Computed values

DFT (r2SCAN) gives Ge substituting for Sn in a sheet of SnPtO4 (16.7% Ge) a calculated largest Eg near the Fermi energy of 2.470 eV and a calculated highest occupied to lowest unoccupied eigenvalue gap of 2.470 eV.

DFT (r2SCAN) predicts that a (01-12)-oriented rhombohedral boron subphosphide surface in R-3m, No. 166 (B termination above 2 B, from the bulk band edges) has an E_vac − E_CBM of 3.54 eV.

DFT (r2SCAN) gives Pt7SnSb2 in I4/mmm an imaginary part of the dielectric constant due to interband transitions at 0.5 eV of 55, an imaginary part of the dielectric constant due to interband transitions at 0.75 eV of 74, an imaginary part of the dielectric constant due to interband transitions at 1 eV of 64, an imaginary part of the dielectric constant due to interband transitions at 1.25 eV of 49, an imaginary part of the dielectric constant due to interband transitions at 1.5 eV of 38 and an imaginary part of the dielectric constant due to interband transitions at 2 eV of 21.

DFT (r2SCAN) gives rhombohedral Sc2PtAl3 in R-3m, No. 166 a width of the hyperbolic region of 0.00 eV and an absorptive part ε2 of the interband dielectric function averaged from 800 to 2500 nm of 37.

HSE06 with spin–orbit coupling predicts that electron transport in orthorhombic NaLi2AsO4 in Pmn2_1, No. 31 has a 300 K Seebeck coefficient when doped to 1e+18 carriers per cubic centimeter of -408 uV/K, a 300 K Seebeck coefficient when doped to 1e+19 carriers per cubic centimeter of -217 uV/K and a 300 K Seebeck coefficient when doped to 1e+20 carriers per cubic centimeter of -71 uV/K.

DFT (r2SCAN) gives SrI2-type calcium dichloride a modulus of elasticity in shear of 17.9 GPa, a Young's modulus of 46.1 GPa, a ν of 0.29, a calculated density of 2.45 g/cc, a bulk modulus of elasticity of 35.9 GPa and an A^U of 0.22. Experimentally, CaCl2 (hydrophilite, Pnnm) has a density of 2.15 g/cm³.

DFT (r2SCAN) predicts that trigonal Ca3Mg2Cu2As4 in P-3m1, No. 164 (300 K) has a κ_lat (a axis) of 4.8 W/(m K), a lattice thermal conductivity along [010] of 4.8 W/(m K) and a κ_lat (c axis) of 2.4 W/(m K).

DSH gives monoclinic Rb2LuSbTe4 in P2/m, No. 10 a calculated energy band gap of 1.94 eV.

DFT (r2SCAN) predicts that SrPdIn in Pnma has a total magnetic moment per atom of 0.00 μB/atom.

DFT (r2SCAN) gives orthorhombic Ga4Sb2O9 in Pbam, No. 55 a distance to the convex hull of 0.0 meV per atom, an E_coh of 4.66 eV per atom, a calculated density of 5.77 g/cc and a spin-orbit-corrected formation energy per atom of -1.857 eV per atom.

DFT (r2SCAN) predicts that orthorhombic Rb2Li14Hf3O14 in Immm, No. 71 has a me* along b of 0.66 m_0, a me* along c of 0.81 m_0 and an effective electron mass in the a direction of 1.1 m_0.

DFT (r2SCAN) predicts that tetragonal RhZn2Al in I-4m2, No. 119 has a minimum rhodium–zinc bond distance d_min of 2.64 Å and a minimum zinc–aluminum bond distance d_min of 2.64 Å.

r2SCAN with spin–orbit coupling gives electron transport in orthorhombic Li5ReN4 in Pmmn, No. 59 a maximum PF/τ at 300 K of 6.3 ×10¹⁰ W/(m K² s), a maximum PF/τ at 600 K of 17 ×10¹⁰ W/(m K² s) and a maximum PF/τ at 900 K of 25 ×10¹⁰ W/(m K² s).

r2SCAN with spin–orbit coupling gives valence-band holes in orthorhombic Sr3Mo2N6 in Imm2, No. 44 (remark: The undoped crystal's own electrons and holes change the coefficient by 10 μV/K or more up to 10¹⁸ per cm³ at 900 K, and the second set's often at heavier doping and lower temperature too. Those values hang on the gap, and on giving electrons and holes the same relaxation time. r2SCAN usually makes a gap too narrow. HSE06 gives these bands a gap of 2.00 eV) a 600 K Seebeck coefficient when doped to 1e+18 carriers per cubic centimeter of 725 uV/K, a 600 K Seebeck coefficient when doped to 1e+19 carriers per cubic centimeter of 527 uV/K, a 600 K Seebeck coefficient when doped to 1e+20 carriers per cubic centimeter of 329 uV/K and a 600 K Seebeck coefficient when doped to 1e+21 carriers per cubic centimeter of 139 uV/K.

DFT (r2SCAN) predicts that tetragonal MgNiGe in I4/mmm, No. 139 has an imaginary part of the dielectric constant due to interband transitions at 0.5 eV of 59, an imaginary part of the dielectric constant due to interband transitions at 0.75 eV of 26, an imaginary part of the dielectric constant due to interband transitions at 1 eV of 20, an imaginary part of the dielectric constant due to interband transitions at 1.25 eV of 17, an imaginary part of the dielectric constant due to interband transitions at 1.5 eV of 19 and an imaginary part of the dielectric constant due to interband transitions at 2 eV of 13.

PBEsol+DMFT gives MoNiAl in P-6m2 a largest local d moment surviving at long times in the paramagnet of 0.272 Bohr magnetons, an instantaneous d-shell moment (maximum over sites) of 1.802 Bohr magnetons and a m*/m_band of 1.323.

r2SCAN+rVV10 predicts that tetragonal EuYbHg2Bi4 in I4mm, No. 107 has a DOS at the Fermi level of 0.45 per eV per atom.

DFT (r2SCAN) predicts that ZrCo5 in F-43m has a bulk modulus of 177 GPa.

DFT (PBEsol) predicts that monoclinic TlPS2Se2 in C2, No. 5 (remark: without LO-TO splitting) has a highest optical phonon frequency at Γ of 540 cm^-1.

r2SCAN with HSE06's shift predicts that amorphous Ge36Sb28Te36 (remark: a learned potential made the glass) has a refractive index at 1550 nm of 5.261.

r2SCAN+rVV10 with HSE06 band edges predicts that Zn on Se's site in MgZnSe2 in Pmc21 (site 2b at 0.5 0.34 0.87) (remark: further charges may be stable) has an ε(2+/+) − Ev of 1.39 eV, an Ec − ε(2+/+) of 1.61 eV, an ε(+/0) − Ev of 1.92 eV, an Ec − ε(+/0) of 1.08 eV, an ε(0/−) − Ev of 2.70 eV and an Ec − ε(0/−) of 0.30 eV.

DFT (r2SCAN) gives a (001)-oriented orthorhombic La3Co2Sn7 surface in Cmmm, No. 65 (LaCo2Sn4 termination above La2Sn3) an electron work function of 4.20 eV.

SCAN+rVV10 gives tetragonal La5Cd2Sn in I4/mcm, No. 140 (at the lattice parameters of La5Zn2Sn) a DOS near EF (about ±0.4 eV) of 1.117 states/eV per atom.

r2SCAN shifted to the HSE06 gap predicts that orthorhombic AgNiSbS3 in P2_12_12_1, No. 19 has a refractive index na at 589 nm of 3.81, a refractive index at 589 nm for light polarized along b of 4.52 and a refractive index along the c axis at 589 nm of 4.69.

hybrid DFT (HSE06) gives ReInAl2 in I4/mmm (on the lattice of MnInAl2) a lowest optical phonon frequency at Γ (imaginary shown as negative) of -83.27 cm^-1.

DFT (r2SCAN) predicts that tetragonal indium monobismuthide in P4/nmm, No. 129 (+0.8% equibiaxial strain in (001)) (remark: doubtful: it relaxed to a cell whose proportions differ from the given one's by over 8%) has a lowest optical phonon frequency at Γ (imaginary shown as negative) of 39.91 cm^-1.

DFT (r2SCAN) predicts that orthorhombic Sc2ZrOs3Si3 in Amm2, No. 38 has a DOS at the Fermi level of 0.24 per eV per atom.

DFT (r2SCAN) gives Fe2AlB2 in P4/mbm a PDOS(EF) of iron 3d orbitals per eV per atom of Fe of 0.14, a PDOS(EF) of aluminum 3p orbitals per eV per atom of Al of 0.051 and a PDOS(EF) of boron 2p orbitals per eV per atom of B of 0.075.

r2SCAN with spin–orbit coupling predicts that valence-band holes in tetragonal Zr3Ni4Sb2As2 in I-42m, No. 121 (remark: The undoped crystal's own electrons and holes change the coefficient by 10 μV/K or more up to 10¹⁸ per cm³ at 600 K and up to 10²⁰ at 900 K, and the second set's often at heavier doping and lower temperature too. Those values, of which some even have their sign reversed, hang on the gap, and on giving electrons and holes the same relaxation time. r2SCAN usually makes a gap too narrow. HSE06 gives these bands a gap of 0.75 eV) has a 300 K Seebeck coefficient when doped to 1e+18 carriers per cubic centimeter of 604 uV/K, a 300 K Seebeck coefficient when doped to 1e+19 carriers per cubic centimeter of 407 uV/K, a 300 K Seebeck coefficient when doped to 1e+20 carriers per cubic centimeter of 217 uV/K and a 300 K Seebeck coefficient when doped to 1e+21 carriers per cubic centimeter of 73 uV/K.

r2SCAN with spin–orbit coupling gives valence-band holes in indium β-alumina (InAl11O17) a 300 K Seebeck coefficient when doped to 1e+18 carriers per cubic centimeter of 714 uV/K, a 300 K Seebeck coefficient when doped to 1e+19 carriers per cubic centimeter of 515 uV/K, a 300 K Seebeck coefficient when doped to 1e+20 carriers per cubic centimeter of 317 uV/K and a 300 K Seebeck coefficient when doped to 1e+21 carriers per cubic centimeter of 121 uV/K.

DFT (PBEsol) gives trigonal Hg5ZnSe5Te in P3, No. 143 (+3% equibiaxial strain in (0001)) a strain-induced change in total energy of 12.43 meV per atom and a mean in-plane normal stress in the tension-positive convention of 2.396 GPa.

DFT (r2SCAN) gives orthorhombic Ba4RhO in Cmcm, No. 63 a DOS at the Fermi level of 0.50 per eV per atom.